Simulation summary

## HgPbNa$_{2}$F$_{8}$ in P2/m
r²SCAN results
electron band mass: 0.88 m0

## IrInFeO$_{6}$ in P-31c
r2SCAN+U shifted to the HSE06 gap results
theoretical E$_{onset}$ − E$_{g}$: 0.01 eV
lowest photon energy with direct absorption coefficient α$_{dir}$ ≥ 10 μm⁻¹: 1.49 eV
α$_{dir}$(589 nm): 54 per μm
ideal solar cell efficiency η (thickness L = 0.5 μm, direct absorption): 32.6 %

## SnAg$_{2}$CdS$_{4}$ in I-4
r²SCAN results
formation enthalpy: -0.48 eV atom⁻¹
measured: SnAg2CdS4 (phase not stated): formation enthalpy = -383.3 kJ/mol, or -0.4966 eV/atom (298 K)

## C6H8Ag2N4O6S in P-1
r2SCAN+rVV10 results
C11: 31.9 GPa
C12: 24.0 GPa
C13: 28.1 GPa
C22: 41.5 GPa
C23: 24.2 GPa
C33: 116 GPa

## Yb$_{4}$OCl$_{6}$ in P6$_{3}$mc
r2SCAN + spin-orbit coupling results
spin-splitting energy ΔE (VB): 0.00 meV
conduction-band spin splitting Δ$_{c}$: 0.00 meV

## ZrMoSe2Te2 in P2/m
r2SCAN+rVV10 results
formation enthalpy: -0.77 eV atom⁻¹

## Bi$_{3}$B$_{5}$O$_{12}$ in Pnma, N$_\text{O}$, multiplicity 4, Wyckoff letter c, fractional position 0.28, 0.25, 0.55
r2SCAN+rVV10 with HSE06 band edges results
charge-state transition level (2+/3+) under the CBM: 4.53 eV
charge-state transition level (+/2+) referenced to the VBM: 1.26 eV
charge-state transition level (+/2+) under the CBM: 3.44 eV
charge-state transition level (−/+) referenced to the VBM: 1.36 eV
charge-state transition level (−/+) under the CBM: 3.34 eV

## AgNa$_{5}$As$_{2}$ in P6$_{3}$/mmc
r2SCAN+rVV10 results
zz component of the Ag electric-field-gradient tensor in its principal axis system: -24.1 ×10²¹ V/m²
Ag quadrupolar asymmetry parameter η$_{Q}$: 0.00
zz component of the As electric-field-gradient tensor in its principal axis system: 5.45 ×10²¹ V/m²
As quadrupolar asymmetry parameter η$_{Q}$: 0.00
As NQCC (absolute value): 41.0 MHz
highest As NQR frequency: 20.5 MHz

## ZrTi2Pt9 in P4/mmm
r²SCAN results
N(E$_{F}$): 0.17 per eV per atom

## phosphorus trifluoride (PF$_{3}$) in P2$_{1}$2$_{1}$2$_{1}$
r2SCAN+rVV10 results
cell volume per atom: 15.7 Å^3/atom

## WZr$_{2}$Si$_{2}$ in P4/mbm
PBEsol results
lowest optical-branch frequency at the BZ center (negative for an imaginary mode): 97.70 cm-1
phonon-limited basal-plane resistivity at 300 K: 34.97 μΩ·cm
ρ$_{ph}$(300 K) along c: 37.19 μΩ·cm
λ: 0.209
electronic MFP λ$_{e}$ (T = 300 K): 9.845 nm

## MoZr$_{2}$Ti in Fm-3m
r²SCAN results
DOS within ~0.2 eV of E$_{F}$: 1.829 states/eV per atom
⟨v$_{F}$⟩: 3.462 10⁵ m/s

## U$_{2}$RaK$_{2}$O$_{7}$ in I4/mmm
r2SCAN+U results
maximum sphere-projected spin moment: 0.85 μ_B

## Al2PtIrFe2Mn2 in P-4m2
r²SCAN results
theoretical E$_{g}$ (with SOC): 0.00 eV

## SnBS$_{3}$ in P2$_{1}$/c
r2SCAN+rVV10 results
exfoliation energy (E$_{exf}$): 19.6 meV Å⁻²
exfoliation energy: 77 meV atom⁻¹
depth of the monolayer valence band maximum below the vacuum level: 5.91 eV

## Ta4InSiC2 in P-6m2
r²SCAN results
N(E$_{F}$) with SOC: 0.33 per eV per atom